Calculated properties

Within r2SCAN meta-GGA, Rh4 Sn2 Sr1 [P4₂/mnm, #136] is found to have an E above hull of 53 meV/atom, an E_coh of 4.76 eV per atom, an electronic DOS g(EF) of 0.45 per eV per atom, a Sommerfeld constant without mass enhancement of 7.42 mJ/(mol K²), a ρ_calc of 9.14 g cm⁻³ and an energy of formation including the spin-orbit interaction of -0.461 eV per atom. Within r2SCAN meta-GGA, Ag1 Sc1 Zn4 [F4̄3m, #216] is found to have an E above hull of 67 meV/atom, an E_coh of 2.32 eV per atom, an electronic DOS g(EF) of 0.55 per eV per atom, a Sommerfeld constant without mass enhancement of 7.80 mJ/(mol K²) and a ρ_calc of 7.24 g cm⁻³. Within r2SCAN meta-GGA, B1 Pd4 Sr1 [P6/mmm, #191] is found to have an E above hull of 7 meV/atom, an E_coh of 4.61 eV per atom, an electronic DOS g(EF) of 0.30 per eV per atom, a Sommerfeld constant without mass enhancement of 4.20 mJ/(mol K²) and a ρ_calc of 8.71 g cm⁻³. In3 S4 [Fd3̄m, #227] was studied in r2SCAN meta-GGA, where its E above hull equals 74 meV/atom, its E_coh equals 3.39 eV per atom, its electronic DOS g(EF) equals 0.32 per eV per atom, its Sommerfeld constant without mass enhancement equals 5.25 mJ/(mol K²) and its ρ_calc equals 4.66 g cm⁻³.